F6HfMg (#148), hole carriers; r2SCAN + spin-orbit coupling (remark: The holes are so heavy that they may hop rather than move in bands, which the calculation assumes); Seebeck coefficient S at T = 300 K and doping concentration 1e+18 cm⁻³: 841 μV/K; Seebeck coefficient S at T = 300 K and doping concentration 1e+19 cm⁻³: 642 μV/K; Seebeck coefficient S at T = 300 K and doping concentration 1e+20 cm⁻³: 444 μV/K; Seebeck coefficient S at T = 300 K and doping concentration 1e+21 cm⁻³: 248 μV/K
CsS5TaV (#2); r2SCAN+rVV10; electron effective mass along a: 1.2 m_e; electron effective mass at 23° from the b axis: 9.1 m_e; conduction-band effective mass at 14° from the normal to the (001) plane: 20 m_e
O6Sn2Ti (#136), n-type carriers; r2SCAN + spin-orbit coupling; Seebeck coefficient S at T = 600 K and doping concentration 1e+18 cm⁻³: -613 μV/K; Seebeck coefficient S at T = 600 K and doping concentration 1e+19 cm⁻³: -415 μV/K; Seebeck coefficient S at T = 600 K and doping concentration 1e+20 cm⁻³: -226 μV/K; Seebeck coefficient S at T = 600 K and doping concentration 1e+21 cm⁻³: -93 μV/K
Cu2CdGeTe2S2 (C2); HSE06 with spin-orbit coupling where it matters, at 300 K; HSE06 hole DOS mass: 0.45 m_e
gadolinium disilicate (#12), at a pressure of 20 GPa; PET-OMat-S (machine-learned potential); lowest Γ-point phonon frequency excluding acoustic modes (imaginary reported as negative): 49.13 cm-1
AsPd2Pt (#63); r2SCAN meta-GGA; heat of formation: -0.26 eV atom⁻¹
WGe2 (I4/mmm), +3.6% biaxial strain in the (001) plane, other dimensions held; MS0; D(E) averaged from about 0.2 eV below to about 0.2 eV above EF: 0.253 states/eV per atom; average band velocity magnitude at EF: 4.087 10⁵ m/s; E_strained − E_unstrained: 63.60 meV atom⁻¹; half-trace of the in-plane stress tensor (compression negative): 15.36 GPa
BiCuO3 (#62), n-type carriers; r2SCAN + spin-orbit coupling (remark: The undoped crystal's own electrons and holes change the coefficient by 10 μV/K or more up to 10¹⁸ per cm³ at 600 K and up to 10¹⁹ at 900 K, and the second set's often at heavier doping and lower temperature too. Those values hang on the gap, and on giving electrons and holes the same relaxation time. r2SCAN usually makes a gap too narrow); maximum power factor divided by relaxation time at 300 K: 20 ×10¹⁰ W/(m K² s); maximum power factor divided by relaxation time at 600 K: 33 ×10¹⁰ W/(m K² s); maximum power factor divided by relaxation time at 900 K: 36 ×10¹⁰ W/(m K² s)
BaGa3Ni2 (#63); r2SCAN meta-GGA; atomic volume: 17.7 A^3/atom
Ta2Co2InSb (I-42d); r2SCAN meta-GGA; electron eff. mass (ab plane): 1.2 m_e; electron effective mass along [001]: 1.3 m_e
CrMnS4Tl2 (#70); r2SCAN+rVV10; separation of the two highest valence bands in the VBM spin channel: 0.26 eV
CaIn2Pt (#63); r2SCAN meta-GGA; ε2 at 0.5 eV excluding the intraband (Drude) term: 35; ε2 at 0.75 eV excluding the intraband (Drude) term: 21; ε2 at 1 eV excluding the intraband (Drude) term: 25; ε2 at 1.25 eV excluding the intraband (Drude) term: 22; ε2 at 1.5 eV excluding the intraband (Drude) term: 19; ε2 at 2 eV excluding the intraband (Drude) term: 15
SnPbGe2Si8 (P1), +2.4% biaxial strain in the (010) plane; DFT (PBEsol); atomic volume: 23.5 A^3/atom
Pa2Rb2Te5 (#64); r2SCAN+rVV10; effective valence band density of states (300 K): 1.1e+20 cm^-3; separation of the two highest valence bands in the VBM spin channel: 0.02 eV; absolute energy difference between the majority- and minority-spin VBMs: 0.51 eV
AgPd9Y2 (#123); r2SCAN meta-GGA; yttrium 4d density of states at the Fermi energy per eV per yttrium atom: 0.44; palladium 4d density of states at the Fermi energy per eV per palladium atom: 0.75; silver 4d density of states at the Fermi energy per eV per silver atom: 0.16
dititanium nitride (#166); DFT (PBEsol) (remark: doubtful: the cell is unstable against strain in DFT); elastic stiffness constant C11: 336.3 GPa; elastic stiffness constant C12: 112.5 GPa; elastic stiffness constant C13: 92.54 GPa; elastic stiffness constant C33: 311.3 GPa; elastic stiffness constant C44: -4.99 GPa
UFe4Al8 (I4/mmm); r2SCAN meta-GGA; rms atomic displacement of uranium per Cartesian direction at 298 K: 0.065 Å; rms atomic displacement of iron per Cartesian direction at 298 K: 0.065 Å; rms atomic displacement of aluminum per Cartesian direction at 298 K: 0.075 Å
AgBaBi (#194); r2SCAN+rVV10; mean force-constant self-term for Ba: 50 N/m; mean force-constant self-term for Ag: 53 N/m; mean force-constant self-term for Bi: 85 N/m
AgLi2PaS4 (#10); r2SCAN meta-GGA; calculated spin-orbit-corrected direct band-gap energy: 0.42 eV
In3NO3 (#166); r2SCAN meta-GGA; rms atomic displacement of indium per Cartesian direction at 298 K: 0.069 Å; rms atomic displacement of oxygen per Cartesian direction at 298 K: 0.078 Å; rms atomic displacement of nitrogen per Cartesian direction at 298 K: 0.072 Å
ReSi4V11 (#121); r2SCAN meta-GGA; atomic volume: 12.8 A^3/atom
AsAuOS (#4); r2SCAN meta-GGA (remark: signs depend on the cell's orientation); piezo constant e14: -0.05 C m⁻²; piezo constant e16: 0.01 C m⁻²; piezo constant e21: -0.01 C m⁻²; piezo constant e22: 0.03 C m⁻²; piezo constant e23: -0.01 C m⁻²; piezo constant e25: -0.06 C m⁻²
TiMnFeGa (F-43m); r2SCAN + spin-orbit coupling; magnetization due to electron spin: 0.91 T
AlLiO4Ti (#74), temperature: 300; HSE06 hybrid DFT; HSE06 κph(300 K) along the crystallographic c axis from the Peierls–Boltzmann equation: 4.23 W/m·K
ordered CsSr0.5Ca0.5H3 (#225); r2SCAN meta-GGA; lowest Γ-point phonon frequency excluding acoustic modes (imaginary reported as negative): 57.36 cm-1
V5Cr (Cmmm); r2SCAN meta-GGA; crystal density: 6.51 g cm⁻³
AlCa2OSr (#123); r2SCAN meta-GGA; NN Ca–O separation: 2.41 Å; NN Sr–O separation: 2.61 Å; NN Sr–Al separation: 3.40 Å
CuOSY (#129), at a pressure of 5 GPa; Hartree-Fock; lowest Γ-point phonon frequency excluding acoustic modes (imaginary reported as negative): 49.49 cm-1
4H-germanium carbide, -4.5% [0001] uniaxial strain, lateral dimensions fixed; evGW@r2SCAN; calculated smallest direct gap: 3.995 eV
FeCoPt4Ni4 (P4mm); HSE12s; atomic volume: 13.7 A^3/atom
Zr4ZnC2Sb (P-6m2); r2SCAN meta-GGA; Drude plasma frequency: 3.63 eV; Fermi-surface rms average of vF: 4.14 ×10⁵ m/s; interconnect figure of merit ρλ: 17.5 ×10⁻¹⁶ Ω m²; ωp,min: 2.29 eV; maximum plasma frequency: 4.14 eV; ρλ product along the best axis: 14.6 ×10⁻¹⁶ Ω m²
AgGaHf4N2 (#187); PET-MAD-S 1.6 (machine-learned potential); lowest Γ-point phonon frequency excluding acoustic modes (imaginary reported as negative): 43.54 cm-1